When tetragonal P₂O₂Te in #139 is calculated with DFT-PBEsol (remark: without LO-TO splitting), the highest phonon wavenumber at q = 0 (without LO–TO splitting) is 427 1/cm.
We ran DFT-HSE06 on tetragonal TaPtNi₂ intermetallic in #123 (remark: without LO-TO splitting) and found that its highest phonon wavenumber at q = 0 (without LO–TO splitting) is 234 1/cm.
We ran DFT-r2SCAN on orthorhombic ordered Al₀.₂₅In₀.₂₅Ga₀.₅As₀.₇₅Sb₀.₂₅ in #38 (biaxially strained by +4.5% in the (001) plane) (remark: without LO-TO splitting) and found that its highest phonon wavenumber at q = 0 (without LO–TO splitting) is 302 1/cm.
When cubic IrIn₂ intermetallic in #225 is calculated with DFT-PBEsol (remark: without LO-TO splitting), the highest phonon wavenumber at q = 0 (without LO–TO splitting) is 150 1/cm.
We ran DFT-r2SCAN on trigonal BiRhSbO₆ in #163 (remark: has imaginary modes; without LO-TO splitting) and found that its highest phonon wavenumber at q = 0 (without LO–TO splitting) is 638 1/cm.
We ran DFT-r2SCAN on rhombohedral lanthanum silver sulfide LaAg₃S₃ in #148 (remark: without LO-TO splitting) and found that its highest phonon wavenumber at q = 0 (without LO–TO splitting) is 288 1/cm.
We ran SevenNet-0 (machine-learned potential) on tetragonal ordered Ta₀.₅Nb₀.₅Ru₂Pt in #139 (remark: without LO-TO splitting) and found that its highest phonon wavenumber at q = 0 (without LO–TO splitting) is 208 1/cm.
When tetragonal WPt₂Ni intermetallic in #139 (fixed WRu₂Ni cell) is calculated with DFT-r2SCAN (remark: without LO-TO splitting), the highest phonon wavenumber at q = 0 (without LO–TO splitting) is 248 1/cm.
When monoclinic ordered Cs₀.₂₅Rb₀.₂₅K₀.₅I in #10 is calculated with DFT-HSE06 (remark: without LO-TO splitting), the highest phonon wavenumber at q = 0 (without LO–TO splitting) is 106 1/cm.
When monoclinic potassium magnesium zinc selenide K₂MgZn₂Se₄ in #12 is calculated with r²SCAN+rVV10 (remark: without LO-TO splitting), the highest phonon wavenumber at q = 0 (without LO–TO splitting) is 283 1/cm.
When trigonal yttrium zirconium nitride Y₂ZrN₃ in #164 is calculated with DFT (LDA) (remark: without LO-TO splitting), the highest phonon wavenumber at q = 0 (without LO–TO splitting) is 523 1/cm.
When orthorhombic C₅H₃N₃ in #19 is calculated with r²SCAN+rVV10 (remark: without LO-TO splitting), the highest phonon wavenumber at q = 0 (without LO–TO splitting) is 3231 1/cm.